Calculated properties

C5Ca4Ni2Rh in C2/m; r2SCAN; partial DOS of Ca 3d states at EF per eV and Ca atom: 0.10; partial DOS of Ni 3d states at EF per eV and Ni atom: 0.27; partial DOS of Rh 4d states at EF per eV and Rh atom: 0.30; partial DOS of C 2p states at EF per eV and C atom: 0.16
F4In2V in Pbam; r2SCAN+U; partial DOS of In 5s states at EF per eV and In atom: 0.013; partial DOS of In 5p states at EF per eV and In atom: 0.030; partial DOS of V 3d states at EF per eV and V atom: 0.041; partial DOS of F 2p states at EF per eV and F atom: 0.004